Crystal  Space group  Functional  Result
CrVP4  Cm  r2SCAN  worst-axis ρ0λ 177 ×10⁻¹⁶ Ω m²
VZrCuS4  Imma  r2SCAN  worst-axis ρ0λ 103 ×10⁻¹⁶ Ω m²; transport spin polarization 99 %
TlPd2Li  I4/mmm  r2SCAN  worst-axis ρ0λ 17.4 ×10⁻¹⁶ Ω m²
Al3CoMn2  P4/mmm  r2SCAN  worst-axis ρ0λ 23.2 ×10⁻¹⁶ Ω m²
Mo3BaSe3  P63/m  r2SCAN  worst-axis ρ0λ 172 ×10⁻¹⁶ Ω m²
Pd2Mg9Ca3  Immm  r2SCAN  worst-axis ρ0λ 15.4 ×10⁻¹⁶ Ω m²
GaPd3La  Imma  r2SCAN  worst-axis ρ0λ 29.1 ×10⁻¹⁶ Ω m²
La2Ni4SnSb3  P-4m2  r2SCAN  worst-axis ρ0λ 24.0 ×10⁻¹⁶ Ω m²
Sn2Pd2Mg5  Cmce  r2SCAN  worst-axis ρ0λ 24.7 ×10⁻¹⁶ Ω m²
Ga3AgBa2Ge4  P-4m2  r2SCAN  worst-axis ρ0λ 118 ×10⁻¹⁶ Ω m²
Pd8Ti2As  Immm  r2SCAN  worst-axis ρ0λ 63.6 ×10⁻¹⁶ Ω m²
ZnNi4La  Cmmm  r2SCAN  worst-axis ρ0λ 13.1 ×10⁻¹⁶ Ω m²
Mn2CuAc3O9  P-3m1  r²SCAN+U  worst-axis ρ0λ 99.3 ×10⁻¹⁶ Ω m²; transport spin polarization 100 %
SnIrRhHf  I-4m2  r2SCAN  worst-axis ρ0λ 78.1 ×10⁻¹⁶ Ω m²
Fe3CoAl4  P4/mmm  r2SCAN  worst-axis ρ0λ 37.1 ×10⁻¹⁶ Ω m²
GaMgSi  Pnma  r2SCAN  worst-axis ρ0λ 35.7 ×10⁻¹⁶ Ω m²